{"compound": "rhombohedral Y3CrO6", "space_group": "R-3", "method": "r²SCAN+U", "theoretical band gap [eV]": 3.35}
{"compound": "K5(CN2)3", "space_group": "Im-3m", "method": "HSE06", "theoretical band gap [eV]": 0.00}
{"compound": "hexagonal Ni2Si", "space_group": "P63/mmc", "system": "using the Pt2Si cell parameters", "method": "PBEsol", "theoretical band gap [eV]": 0.00, "measured": "unstrained Ni2Si (Pnma): band gap = 0 eV (metallic, no gap)"}
{"compound": "monoclinic BaSrMgP2", "space_group": "Cm", "method": "DD-r²SCANH", "theoretical band gap [eV]": 2.10}
{"compound": "cubic BeTe", "space_group": "F-43m", "method": "HSE06+D3", "theoretical band gap [eV]": 2.53, "measured": "band gap = 2.8 eV (indirect)"}
{"compound": "tetragonal ZnSnAs2", "space_group": "P-42c", "method": "r²SCAN+rVV10", "theoretical band gap [eV]": 0.24, "measured": "ZnSnAs2 (chalcopyrite, I-42d): band gap = 0.73 eV (300 K)"}
{"compound": "orthorhombic TaMo3Au2", "space_group": "Amm2", "method": "vdW-DF-cx", "theoretical band gap [eV]": 0.00}
{"compound": "tetragonal TiMnO4", "space_group": "I-4m2", "method": "HSE06", "theoretical band gap [eV]": 1.59}
{"compound": "IrNiSn4", "space_group": "R-3m", "method": "HSE06", "theoretical band gap [eV]": 0.00}
{"compound": "tetragonal BaYCuCoO5", "space_group": "P4mm", "method": "HSE06", "theoretical band gap [eV]": 2.48}
{"compound": "rhombohedral RbK2InCl6", "space_group": "R3", "method": "HSE06", "theoretical band gap [eV]": 5.33}
{"compound": "tetragonal LaAuCdGe2", "space_group": "I-4m2", "method": "HSE06", "theoretical band gap [eV]": 0.00}
{"compound": "trigonal FrU(PO4)2", "space_group": "P-3m1", "method": "HSE06", "theoretical band gap [eV]": 4.00}
{"compound": "monoclinic In2AlGaP2Sb2", "space_group": "Cm", "system": "(010)-plane biaxial strain: -0.8%", "method": "HSE06", "theoretical band gap [eV]": 1.14}
{"compound": "CuSeO4", "space_group": "P-1", "method": "r2SCAN", "theoretical band gap [eV]": 1.72}
{"compound": "orthorhombic CaCu2O4", "space_group": "Pmna", "method": "HSE06", "theoretical band gap [eV]": 2.50}